Calculated properties

## MgPdPtSn2 in P3m1
r2SCAN results
decomposition energy (negative if stable): 64 meV/atom
DOS at E$_{F}$: 0.19 per eV per atom

## monoclinic Mn$_{2}$O$_{8}$Sr$_{3}$ in Cm, No. 8
r²SCAN+U results
largest atom-resolved magnetic moment: 2.49 μ_B
magnetic polarization J: 0.00 T
energetic preference for ferromagnetism over the lowest-lying alternative ordering: -25 meV per magnetic atom